Calculated properties

DFT (r2SCAN) run on LaTcNiSi₂ (I4̄m2) finished: Im ε_inter at ħω = 0.5 eV = 42, Im ε_inter at ħω = 0.75 eV = 26, Im ε_inter at ħω = 1 eV = 18, Im ε_inter at ħω = 1.25 eV = 20, Im ε_inter at ħω = 1.5 eV = 22, Im ε_inter at ħω = 2 eV = 16
r²SCAN+rVV10 run on amorphous In–Zn–O (34.7 at.% In, 6.6 at.% Zn and 58.7 at.% O) (remark: a learned potential made the glass; this method failed its lab check; its conductivities tend to be low) finished: thermal conductivity at 600 K from Allen-Feldman theory = 0.885 W m⁻¹ K⁻¹
DFT (r2SCAN) run on K3(B12H12)I (R-3m) finished: dω_max/dP = 20.6 cm-1/GPa, Grüneisen parameter of the highest-frequency mode = 0.13, minimum mode Grüneisen parameter γ_min (ω ≥ 50 cm-1) = 0.06, bulk modulus (K) = 16 GPa
hybrid DFT (HSE06) run on MoP₂S₂ (P3̄m1) finished: theoretical lowest direct bandgap = 1.98 eV
Boltzmann equation in r²SCAN+rVV10 run on Sn11As4 (F-43m), temperature: 300 finished: average frequency-normalised phonon linewidth at 300 K (Boltzmann transport, r2SCAN) = 0.76 %, relative coherence contribution to the lattice thermal conductivity at 300 K (BTE, r2SCAN) = 1.51 %
r²SCAN+U run on SrCrP₂O₇ (P2₁/c), (001) surface plane, outermost layer O, subsurface Sr finished: unoccupied surface-state position below the conduction band edge = 0.27 eV, azimuthally averaged tensile surface stress = -0.2 N/m
hybrid DFT (HSE06) run on GeSiO₄ (Cmmm) finished: theoretical band gap = 5.29 eV
r²SCAN+D3(BJ) run on HfNbSe₄ (P2/m) finished: volumetric mass density = 6.954 g/cm3, mean NN distance = 2.619 Å, lattice constant a = 6.202 Å, unit-cell parameter b = 3.604 Å, lattice parameter c = 6.274 Å, β angle of the conventional unit cell = 90.12 degrees
r²SCAN+rVV10 run on Rb2GeS3 (C2/m) finished: distance to the convex hull = 0.0 meV per atom, energy of cohesion = 3.62 eV per atom, volumetric mass density = 3.14 g/cm3
DFT (r2SCAN) run on HfAuAl₂ (P4/mmm) finished: unscreened Drude plasma energy = 5.52 eV, minimum principal-axis bare plasma energy ħω_p,min = 5.34 eV, energy of the lowest plasmon mode = 16.72 eV, solar energy absorption of an opaque layer = 44 %, visible transmittance T_vis at a film thickness of 10 nm = 26 %, hyperbolic bandwidth = 0.00 eV
r²SCAN + spin-orbit coupling run on CrIr₈ (I4/mmm) finished: MCA constant = -3.22 MJ/m³
DFT (r2SCAN) run on ScCuAu4Al2 (R-3m) finished: absolute value of eQV_zz/h at the aluminum nucleus = 5.01 MHz, highest Al NQR frequency = 1.50 MHz
DFT (r2SCAN) run on SnGe2Si5 (Pmm2), -3.6% biaxial strain in the (100) plane, other dimensions held (remark: without LO-TO splitting) finished: highest optical phonon frequency at Γ = 517 cm⁻¹
DFT (r2SCAN) run on Sc2RuPdC (P4/mmm) finished: Fermi-level DOS projected onto Sc 3d orbitals (per eV per Sc atom) = 0.47, Fermi-level DOS projected onto Ru 4d orbitals (per eV per Ru atom) = 0.53, Fermi-level DOS projected onto Pd 4d orbitals (per eV per Pd atom) = 0.28, Fermi-level DOS projected onto C 2p orbitals (per eV per C atom) = 0.18
rVV10 run on CaClI (C2/m), at 0.5 GPa finished: theoretical direct band gap = 3.861 eV
DFT (r2SCAN) run on Hf6PdTe2 (P-62m) finished: ρ × λ (worst axis) = 133 ×10⁻¹⁶ Ω m²